Calculated properties

[DFT (r2SCAN)] CrB-type ZrAl [Cmcm], (010) surface, ending in Zr over Al: outward shift δz of outer Zr atoms with respect to mid-slab = -0.18 Å
[DFT (r2SCAN)] CaO2Zn(101) surface [Pnma, No. 62], Zn-terminated, with O beneath: outward shift δz of outer Zn atoms with respect to mid-slab = -0.30 Å
[DFT (r2SCAN)] PdPtSi2Y(100) surface [P4/nmm, No. 129], PdPtSi2Y-terminated, with PdPtSi2Y beneath: outward shift δz of outer Y atoms with respect to mid-slab = -0.18 Å, outward shift δz of outer Pd atoms with respect to mid-slab = -0.26 Å, outward shift δz of outer Pt atoms with respect to mid-slab = 0.05 Å
[r²SCAN+rVV10] InF (indium monofluoride) [P4/nmm, No. 129], (100) face, terminated by half a layer of InF, with InF beneath: outward shift δz of outer F atoms with respect to mid-slab = -0.01 Å, outward shift δz of outer In atoms with respect to mid-slab = 0.10 Å
[DFT (r2SCAN)] KAuO2 (potassium aurate) [Pmmm, No. 47], (011) face, O-terminated, with KAu beneath: outward shift δz of outer O atoms with respect to mid-slab = -0.24 Å
[DFT (r2SCAN)] PbZrF6 (lead hexafluorozirconate) [Cmme, No. 67], (001) face, Pb-terminated, with 4 F beneath: outward shift δz of outer Pb atoms with respect to mid-slab = -0.30 Å
[DFT (r2SCAN)] spinel CuS4V2(111) surface, terminated by half a layer of V, with Cu beneath: outward shift δz of outer V atoms with respect to mid-slab = -0.56 Å
[DFT (r2SCAN)] beta-MgMoO4 [C2/m], (010) surface, ending in 2 O (out of 6 O) over Mg, half a plane of Mo, 4 O (out of 6 O) and Mg2Mo2O4: outward shift δz of outer O atoms with respect to mid-slab = 0.05 Å